First-principles data

orthorhombic Co$_{2}$WHf$_{3}$Ge$_{3}$ (Amm2); DFT-PBEsol; density 12.65 g/cm³; mean distance to the nearest neighbour 2.517 Å; lattice constant a 3.648 Å; lattice constant b 11.20 Å; lattice constant c 6.777 Å; mean distance from the Hf site to its 11 nearest neighbours 2.855 Å